Calculated properties

scandium nickel iridium silicide (Sc2Ni3IrSi4) in P-4m2, #115, 193Ir nuclear gamma resonance (NGR) spectrum; r2SCAN meta-GGA; δIS (Ir, rel. to Ir metal) 0.52 mm/s
C7H7N3O6 in P-1, #2; HSE06 hybrid DFT; computed direct band gap 3.41 eV; computed E_gap with SO coupling 3.40 eV
thallium manganese tin fluoride (Tl2MnSnF6) in R-3, #148; r²SCAN+U; electron eff. mass (ab plane) 1.3 mₑ; effective electron mass in the c direction 0.64 mₑ
MnSn2SbO8 in Cmmm, #65; r²SCAN+U; modulus of the Mn atomic spin moment with SO coupling 3.37 μB